Simulation summary

r²SCAN gives SrSc2Ni3 in P4/mmm an E above hull of 179 meV per atom, an atomization energy per atom of 4.19 eV per atom, an electronic DOS g(E_F) of 0.67 per eV per atom, an unrenormalized Sommerfeld coefficient γ_0 of 9.42 mJ/(mol K²) and a calculated density of 5.47 g/cc. r²SCAN gives W3Al in Pm-3n an E above hull of 0.0 meV per atom, an atomization energy per atom of 6.96 eV per atom, an electronic DOS g(E_F) of 0.39 per eV per atom, an unrenormalized Sommerfeld coefficient γ_0 of 3.64 mJ/(mol K²), a calculated density of 15.63 g/cc and a formation energy per atom including spin-orbit coupling of -0.064 eV per atom. r²SCAN predicts that Tl2Hg2RhO6 in C2/m has an E above hull of 67 meV per atom, an atomization energy per atom of 3.15 eV per atom, an electronic DOS g(E_F) of 0.19 per eV per atom, an unrenormalized Sommerfeld coefficient γ_0 of 5.0 mJ/(mol K²), a calculated density of 9.40 g/cc and a formation energy per atom including spin-orbit coupling of -0.621 eV per atom. r²SCAN predicts that Hf2Zn3In in Fmmm has an E above hull of 31 meV per atom, an atomization energy per atom of 3.50 eV per atom, an electronic DOS g(E_F) of 0.41 per eV per atom, an unrenormalized Sommerfeld coefficient γ_0 of 5.76 mJ/(mol K²), a calculated density of 10.4 g/cc and a formation energy per atom including spin-orbit coupling of -0.248 eV per atom. r²SCAN predicts that Ca2IrB10 in Pbam has an E above hull of 57 meV per atom, an atomization energy per atom of 6.11 eV per atom, an electronic DOS g(E_F) of 0.17 per eV per atom, an unrenormalized Sommerfeld coefficient γ_0 of 5.1 mJ/(mol K²), a calculated density of 4.63 g/cc and a formation energy per atom including spin-orbit coupling of -0.477 eV per atom. r²SCAN gives CsAuGa2 in Cmcm an E above hull of 35 meV per atom, an atomization energy per atom of 2.71 eV per atom, an electronic DOS g(E_F) of 0.48 per eV per atom, an unrenormalized Sommerfeld coefficient γ_0 of 4.48 mJ/(mol K²), a calculated density of 6.70 g/cc and a formation energy per atom including spin-orbit coupling of -0.278 eV per atom. r²SCAN gives Fe3Al in R-3m an E above hull of 56 meV per atom, an atomization energy per atom of 4.53 eV per atom, an electronic DOS g(E_F) of 0.45 per eV per atom, an unrenormalized Sommerfeld coefficient γ_0 of 4.28 mJ/(mol K²) and a calculated density of 6.58 g/cc. In the lab, Fe3Al (DO3, Fm-3m) shows a density of 6.72 g/cm³ (listed for Cr-containing Fe3Al (about 5% Cr, minor Mo, Nb, Zr, B)). r²SCAN predicts that Sr3Pd2Sn9 in Immm has an E above hull of 124 meV per atom, an atomization energy per atom of 3.49 eV per atom, an electronic DOS g(E_F) of 0.42 per eV per atom, an unrenormalized Sommerfeld coefficient γ_0 of 14.0 mJ/(mol K²), a calculated density of 6.75 g/cc and a formation energy per atom including spin-orbit coupling of -0.425 eV per atom. r²SCAN gives Ba2Pd2Ag in Immm an E above hull of 14 meV per atom, an atomization energy per atom of 3.53 eV per atom, an electronic DOS g(E_F) of 0.38 per eV per atom, an unrenormalized Sommerfeld coefficient γ_0 of 4.50 mJ/(mol K²) and a calculated density of 7.36 g/cc. r²SCAN predicts that Na6CdF12 in R-3 has an E above hull of 47 meV per atom, an atomization energy per atom of 3.17 eV per atom, an electronic DOS g(E_F) of 0.23 per eV per atom, an unrenormalized Sommerfeld coefficient γ_0 of 10.5 mJ/(mol K²) and a calculated density of 2.99 g/cc. r²SCAN predicts that LaNiIrGa2 in I-4m2 has an E above hull of 34 meV per atom, an atomization energy per atom of 4.95 eV per atom, an electronic DOS g(E_F) of 0.67 per eV per atom, an unrenormalized Sommerfeld coefficient γ_0 of 7.90 mJ/(mol K²), a calculated density of 9.64 g/cc and a formation energy per atom including spin-orbit coupling of -0.669 eV per atom. r²SCAN predicts that TaMn4Ir in F-43m has an E above hull of 174 meV per atom, an atomization energy per atom of 4.78 eV per atom, an electronic DOS g(E_F) of 0.60 per eV per atom, an unrenormalized Sommerfeld coefficient γ_0 of 8.52 mJ/(mol K²), a calculated density of 12.1 g/cc and a formation energy per atom including spin-orbit coupling of -0.117 eV per atom.